Calculated properties

When NaTiSSe (space group Pmm2) is calculated with LDA, the unit cell volume (Z = 1) is 98.67 Å³. When Sc3Hg4C (space group P21/m) is calculated with r2SCAN, the volume of the unit cell is 324.6 Å³ and the number of formula units Z is 2.